Simulation summary

formula  space group  case  method  remark  result
double perovskite Sr2NdTaO6  -  H interstitial defect (H_i), under the most favorable growth conditions for the defect  r²SCAN with HSE06 band edges  -  formation energy at the VBM for charge state +1 -1.96 eV; formation energy at the VBM for charge state -1 6.11 eV
Ca5Ga6O14  Cmc2_1  O-site N (N_O), 8b (0.13 0.12 0.38), allowed μ_i giving the lowest defect E_form  r²SCAN with HSE06 band edges  further charges may be stable  formation energy at the VBM for charge state +3 -1.83 eV; formation energy at the VBM for charge state +2 -0.99 eV; formation energy at the VBM for charge state +1 0.74 eV; formation energy at the VBM for charge state 0 2.31 eV; formation energy at the VBM for charge state -1 4.88 eV
Sn3TeSe8  R-3m  Sn-on-Se antisite defect (Sn_Se), Wyckoff position 18h (0.16, 0.84, 0.08), at the chemical potential limit most favourable to the defect  r²SCAN+rVV10 with HSE06 band edges  -  formation energy at the VBM for charge state +4 2.04 eV; formation energy at the VBM for charge state +3 1.41 eV; formation energy at the VBM for charge state +1 1.84 eV
LaInS3  Pnma  La-on-In antisite defect (La_In), under the most favorable growth conditions for the defect  r²SCAN with HSE06 band edges  -  formation energy at the VBM for charge state +2 0.73 eV; formation energy at the VBM for charge state +1 0.76 eV; formation energy at the VBM for charge state 0 1.01 eV
Ba2Hf3O8  C2/m  Hf-site vacancy (V_Hf), Wyckoff position 4h (0, 0.26, 0.5), at the chemical potential limit most favourable to the defect  r²SCAN with HSE06 band edges  further charges may be stable  formation energy at the VBM for charge state -2 9.27 eV; formation energy at the VBM for charge state -3 11.23 eV; formation energy at the VBM for charge state -4 13.63 eV
CdAlSbTe  R3m  H interstitial defect (H_i), under the most favorable growth conditions for the defect  r²SCAN+rVV10 with HSE06 band edges  -  formation energy at the VBM for charge state +1 0.99 eV; formation energy at the VBM for charge state -1 2.72 eV
potassium germyl  P2_1/m  H-site vacancy (V_H), 2e site (0.72, 0.25, 0.84), in equilibrium with the decomposition products of the host  r²SCAN with HSE06 band edges  From another starting structure this defect rearranged the whole cell, so a lower form exists, its energies are upper limits, and its levels may be wrong  formation energy at the VBM for charge state +1 0.00 eV; formation energy at the VBM for charge state 0 0.77 eV; formation energy at the VBM for charge state -1 2.97 eV
NaTa3O8  Ibam  Gd on Na's site, in the growth that favours it most  r²SCAN with HSE06 band edges  further charges may be stable  formation energy at the VBM for charge state +2 -7.41 eV; formation energy at the VBM for charge state +1 -3.22 eV
Sr3SiO  Pnma  O on Si's site, in the growth that favours it most  r²SCAN+rVV10 with HSE06 band edges  further charges may be stable  formation energy at the VBM for charge state +1 1.60 eV; formation energy at the VBM for charge state 0 1.99 eV
Ba4RhSbO8  Cmmm  Ba-site vacancy (V_Ba), Wyckoff 4j, (x, y, z) = (0, 0.14, 0.5), defect E_f minimized over growth conditions  r²SCAN with HSE06 band edges  further charges may be stable  formation energy at the VBM for charge state -1 2.91 eV; formation energy at the VBM for charge state -2 4.23 eV
CaMg(AsO4)F  C2/c  Mg vacancy, in the growth that favours it most  r²SCAN with HSE06 band edges  -  formation energy at the VBM for charge state +4 3.03 eV; formation energy at the VBM for charge state +3 2.61 eV; formation energy at the VBM for charge state +2 2.49 eV; formation energy at the VBM for charge state +1 3.94 eV; formation energy at the VBM for charge state 0 5.46 eV; formation energy at the VBM for charge state -1 6.46 eV
chalcopyrite CuBSe2  -  Se-site vacancy (V_Se), under the most favorable growth conditions for the defect  r²SCAN with HSE06 band edges  further charges may be stable  formation energy at the VBM for charge state +2 2.07 eV; formation energy at the VBM for charge state +1 2.94 eV; formation energy at the VBM for charge state 0 2.13 eV; formation energy at the VBM for charge state -1 3.18 eV
ilmenite-type calcium stannate  -  Ca-site Li (Li_Ca), under the most favorable growth conditions for the defect  r²SCAN with HSE06 band edges  -  formation energy at the VBM for charge state +1 1.84 eV; formation energy at the VBM for charge state 0 1.94 eV; formation energy at the VBM for charge state -1 3.22 eV
chalcopyrite cadmium silicon phosphide  -  P-site vacancy (V_P), under the most favorable growth conditions for the defect  r²SCAN with HSE06 band edges  further charges may be stable  formation energy at the VBM for charge state +3 1.09 eV; formation energy at the VBM for charge state +2 1.36 eV; formation energy at the VBM for charge state +1 1.60 eV; formation energy at the VBM for charge state 0 2.43 eV; formation energy at the VBM for charge state -1 3.50 eV; formation energy at the VBM for charge state -2 5.61 eV
CaBi2O4  C2/c  Ca-site La (La_Ca), 8f (0.05, 0.1, 0.42), growth conditions giving the lowest defect formation energy  r²SCAN with HSE06 band edges  -  formation energy at the VBM for charge state +1 -2.21 eV; formation energy at the VBM for charge state -1 4.55 eV
NbS4  C2/c  O on S's site, site 8f at 0.23 0.31 0.76, in the growth that favours it most  r²SCAN+rVV10 with HSE06 band edges  further charges may be stable  formation energy at the VBM for charge state 0 1.60 eV
MgZnSe2  Pna2_1  Se-site F (F_Se), 4a (0.07, 0.62, 0.37), allowed μ_i giving the lowest defect ΔH_f  r²SCAN+rVV10 with HSE06 band edges  -  formation energy at the VBM for charge state +1 -0.26 eV; formation energy at the VBM for charge state -1 4.37 eV; formation energy at the VBM for charge state -2 8.23 eV
Zn3BeO4  Pmn21  interstitial Be, in the growth that favours it most  r²SCAN with HSE06 band edges  further charges may be stable  formation energy at the VBM for charge state +2 -2.20 eV; formation energy at the VBM for charge state 0 4.49 eV
MgHg2CdTe4  I-42m  Hg-on-Cd antisite defect (Hg_Cd), under the most favorable growth conditions for the defect  r²SCAN+rVV10 with HSE06 band edges  -  formation energy at the VBM for charge state +2 0.44 eV; formation energy at the VBM for charge state 0 0.01 eV
KTaP2O6(P2O7)  P212121  Tm on K's site, in the growth that favours it most  r²SCAN with HSE06 band edges  further charges may be stable  formation energy at the VBM for charge state +2 -6.63 eV; formation energy at the VBM for charge state +1 -2.84 eV
Ge5Si11  Cm  Si-site vacancy (V_Si), 2a (1.0, 0, 0.5), allowed μ_i giving the lowest defect ΔH_f  r²SCAN with HSE06 band edges  -  formation energy at the VBM for charge state +2 4.14 eV; formation energy at the VBM for charge state +1 3.58 eV; formation energy at the VBM for charge state 0 3.35 eV; formation energy at the VBM for charge state -1 3.93 eV; formation energy at the VBM for charge state -2 4.85 eV; formation energy at the VBM for charge state -3 6.31 eV
BiGa2S4  P4/nnc  S-site vacancy (V_S), under the most favorable growth conditions for the defect  r²SCAN with HSE06 band edges  -  formation energy at the VBM for charge state +2 -0.84 eV; formation energy at the VBM for charge state +1 0.72 eV; formation energy at the VBM for charge state 0 1.83 eV; formation energy at the VBM for charge state -1 4.11 eV; formation energy at the VBM for charge state -2 6.36 eV
tetradymite-type Sb2Te2Se  -  Te-site F (F_Te), under the most favorable growth conditions for the defect  r²SCAN+rVV10 with HSE06 band edges  further charges may be stable  formation energy at the VBM for charge state +1 0.89 eV; formation energy at the VBM for charge state -1 1.50 eV
beta-silicon nitride  -  O interstitial defect (O_i), under the most favorable growth conditions for the defect  r²SCAN with HSE06 band edges  -  formation energy at the VBM for charge state +2 5.51 eV; formation energy at the VBM for charge state +1 5.38 eV; formation energy at the VBM for charge state -1 7.99 eV; formation energy at the VBM for charge state -2 10.57 eV